Calculated properties

formula	symmetry	case	functional	result	experimental value
Sc$_{6}$InSn	#123	-	r2SCAN	resistivity times mean free path along worst axis 24.7 ×10⁻¹⁶ Ω m²; spin polarisation of current 28 %	-
ferroelectric lithium niobate(11$\bar{2}$0) slab	#161	top layer a half-occupied layer of O, then a half-occupied layer of O and O, from the bulk band edges	HSE06	surface electron affinity 4.2 eV	LiNbO3 (R3c): surface electron affinity 1.5 eV
Ag2GeS3	Cmc21	-	r2SCAN	electronic permittivity 7.19; ionic permittivity 3.14; refractive index 2.68; birefringence 0.144; reflectance below the gap 0.209; electronic polarisability 21.6 Å³ per formula unit	-
Cu$_{2}$SnBi	#187	-	MGGAC	density of states within about 0.4 eV of the Fermi level 0.370 states/eV per atom	-
Ga$_{3}$O$_{3}$(PO$_{4}$)	#160	Si at the Ga position	HSE06	transition level above valence band (+1/0) 5.37 eV; transition level below conduction band (+1/0) 0.06 eV	-
Co$_{4}$NiCu$_{3}$	#166	P = 7.5 GPa	PBEsol	calculated band gap 0.0 eV	-
Ag3MnCr2Se6	C2/m	-	r2SCAN	formation energy -0.5 eV/atom	-
Ca4AuZn3	Pmm2	-	r2SCAN	resistivity times mean free path along worst axis 24.7 ×10⁻¹⁶ Ω m²	-